Ta2WTi in F-43m by r²SCAN => elastic constant C44 65.51 GPa, ν (Hill average) 0.369, polycrystalline longitudinal sound velocity 4.400 km s⁻¹, v_t (polycrystal) 2.003 km s⁻¹, elastic-constant Debye temperature T_D 261.1 K